[DFT (r2SCAN)] ZnMo2O7 (space group P-1): bulk modulus B = 55 GPa
[DFT (r2SCAN)] SrBe3O4 (space group P-62c): shear modulus G = 84.9 GPa, E = 214 GPa, Poisson ratio (ν) = 0.26, ρ = 3.65 g/cm^3, bulk modulus B = 147 GPa, A_U = 0.80
[r2SCAN+rVV10] orthorhombic Si2CN4(100) deposited on cubic CdTe(100): separation work = 0.431 J/m², shortest interatomic distance across the interface = 2.21 Å, interfacial dipole energy = 0.446 eV
[MS2] Y2Rh3Cu (space group R-3m): calculated band gap = 0.0 eV
[r2SCAN+rVV10] CoRhF6 (space group R-3): V/N = 11 A^3/atom
[DFT (r2SCAN)] CaLaIr4Si4 (space group P4/mmm): bare Drude plasma energy = 4.15 eV, lowest bare plasma energy over all polarisations = 3.60 eV, position of the lowest plasmon resonance = 16.45 eV, percentage of solar radiation absorbed by an opaque slab = 49 %, visible light transmission (VLT) through a 10 nm film = 34 %, hyperbolic window width = 0.00 eV
[N12-SX] Sc2TiPd (space group P4/mmm), keeping the Sc2ZrPd lattice: calculated band gap = 0.0 eV
[DFT-PBEsol] Zn2SbFe3O8 (space group R-3m): bulk modulus B = 163 GPa
[r2SCAN+U] CoSc2SnO6 (space group R3): mean Bader atomic volume of cobalt = 9.7 Å3, mean Bader atomic volume of scandium = 8.5 Å3, mean Bader atomic volume of tin = 10.2 Å3, mean Bader atomic volume of oxygen = 13.2 Å3
[DFT (r2SCAN)] TiAuGaAl (space group Pmmm): bulk modulus B = 134 GPa
[r2SCAN+rVV10] Au(111)/SrF2(110) (remark: this method failed a lab check: a work of adhesion's change between two substrates): ideal work of separation (W_sep) = 0.45 J/m², metal–substrate work of adhesion W_a (not exceeding 2σ_metal) = 0.45 J/m², θ_c = 129 deg
[PBEsol+DMFT] Re7Fe (space group Fm-3m): largest lasting magnetic moment of any d shell in the paramagnetic regime = 0.637 μ_B, largest unscreened (instantaneous) d-shell local moment = 1.908 μ_B, QP mass enhancement = 1.231
[r2SCAN+U] CsPu2Br6 (space group P-31m): magnetic moment = 1.2 μ_B/atom
[DFT-PBEsol] Sc2ZrO (space group Cmmm): wavenumber of the lowest-lying optical phonon at the Brillouin zone centre (negative if imaginary) = 163.0 cm⁻¹
[r2SCAN+rVV10] K4Ce3HfS8 (space group R-3m): formation enthalpy = -2.0 eV/atom
[DFT (r2SCAN)] Sr3GaAlGe2 (space group Imm2): reflectivity at 450 nm = 46 %, reflectivity at 550 nm = 44 %, reflectivity at 633 nm = 42 %, reflectivity at 650 nm = 42 %